Calculated properties

Cr2AlB2 MAB phase by DFT-PBEsol → magnetic moment 0.00 μB/formula unit
Tl2RuCl2F4 (#2) by DFT-r2SCAN → magnetic moment 0.00 μB/formula unit
SnP2S7 (#5) by r2SCAN+rVV10 → magnetic moment 0.00 μB/formula unit
double perovskite Ba2CoWO6 by HSEsol → magnetic moment 3.0 μB/formula unit